Calculated properties

r2SCAN+rVV10 predicts that P4/mmm TiAl(110) on Pa-3 RuS2(100) (remark: this method failed a lab check: work of separation) has an ideal work of separation (W$_{sep}$) of 2.88 J/m^2.
r2SCAN+rVV10 predicts that the P4/nmm Ta$_{2}$Se (001)/Fm-3m Ir (111) interface has an ideal work of separation (W$_{sep}$) of 1.41 J/m^2, a shortest nearest-neighbor distance across the interface of 2.47 Å and a ΔΦ (Ta$_{2}$Se relative to Ir) of -1.85 eV.
r2SCAN+rVV10 predicts that the Pnma FeB (110)/Fm-3m TiN (100) interface has an ideal work of separation (W$_{sep}$) of 1.92 J/m^2, a shortest nearest-neighbor distance across the interface of 2.07 Å and a ΔΦ (FeB relative to TiN) of 2.03 eV.
r2SCAN+rVV10 predicts that the I-42d CuAlSe$_{2}$ (101)/Fd-3m Si (100) interface, coincidence cell 4 has an ideal work of separation (W$_{sep}$) of 1.35 J/m^2, a shortest nearest-neighbor distance across the interface of 2.23 Å and an interfacial dipole of -0.0403 eV.
r2SCAN+rVV10 predicts that the P4$_{1}$32 Ta$_{3}$Al$_{2}$C (100)/P4/mbm Mo$_{3}$B$_{2}$ (100) interface has an ideal work of separation (W$_{sep}$) of 5.39 J/m^2, a shortest nearest-neighbor distance across the interface of 1.55 Å and a ΔΦ (Ta$_{3}$Al$_{2}$C relative to Mo$_{3}$B$_{2}$) of 0.30 eV.
r2SCAN+rVV10 gives Cmcm ZrSi2(021) on Fm-3m NbN(100) an ideal work of separation (W$_{sep}$) of 1.78 J/m^2, a shortest nearest-neighbor distance across the interface of 1.91 Å and a ΔΦ (ZrSi$_{2}$ relative to NbN) of 1.82 eV.
r2SCAN+rVV10 gives the I4/mcm W$_{5}$Si$_{3}$ (101)/Cmc2$_{1}$ Si$_{2}$N$_{2}$O (110) interface (remark: this method failed a lab check: work of separation) an ideal work of separation (W$_{sep}$) of 2.83 J/m^2.
r2SCAN+rVV10 gives the Pm-3m CoAl (100)/I-42d AgAlTe$_{2}$ (103) interface, coincidence cell 2 (remark: this method failed a lab check: work of separation) an ideal work of separation (W$_{sep}$) of 3.27 J/m^2.
r2SCAN+rVV10 gives the Fm-3m TiN (100)/R32 Ni$_{3}$S$_{2}$ (10-11) interface an ideal work of separation (W$_{sep}$) of 1.27 J/m^2, a shortest nearest-neighbor distance across the interface of 1.88 Å and a ΔΦ (TiN relative to Ni$_{3}$S$_{2}$) of -1.88 eV.
r2SCAN+rVV10 gives the Fd-3m ZrMo$_{2}$ (100)/P4/nmm ZrSiSe (001) interface an ideal work of separation (W$_{sep}$) of 2.23 J/m^2, a shortest nearest-neighbor distance across the interface of 2.60 Å and a ΔΦ (ZrMo$_{2}$ relative to ZrSiSe) of -1.14 eV.
r2SCAN+rVV10 predicts that the I-4 InPS$_{4}$ (100)/P6$_{3}$/mmc GaS (0001) interface has an ideal work of separation (W$_{sep}$) of 0.137 J/m^2, a shortest nearest-neighbor distance across the interface of 3.39 Å and an interfacial dipole of -0.0286 eV.
r2SCAN+rVV10 predicts that V (110)/ZrN (110) (rock salt type) has a separation work of 4.33 J/m^2, an interfacial work of adhesion (bounded above by 2γ of the metal) of 4.33 J/m^2, a Young–Dupré contact angle of 61 deg and an interfacial separation of 1.88 Å.